First-principles data

formula  space group  theory  remark  formation energy [eV per atom]
Cu2CoAl4  P4/mmm, no. 123  GGA-PBEsol  -  -0.30
CaSc2Au4In  R-3m, no. 166  r²SCAN  -  -0.73
SrMoSe3  Pm-3m, no. 221  HSE  -  -0.70
CoPt2Si6  P-3m1, no. 164  HSE  doubtful: it includes the strain energy of another functional's geometry  -0.46
Li4Sr2MgGe2N6  C2/m, no. 12  r²SCAN  -  -0.69
LiTl4F5  I4/m, no. 87  r²SCAN  -  -2.13
La3Sn  I4/mmm, no. 139  r²SCAN  -  -0.52
Ag2TaSbO6  Imma  r²SCAN  -  -1.67
CuAl2AsSe2  I-4m2, no. 119  PBEsol+D3(BJ)  doubtful: it includes the strain energy of another functional's geometry  -0.45
Ag2MgGeO4  C2/m, no. 12  r²SCAN  -  -1.54
Ti3NbGa2  P4/mmm, no. 123  r²SCAN  -  -0.36
CaZrMn4Si4  P4/mmm  r²SCAN  -  -0.51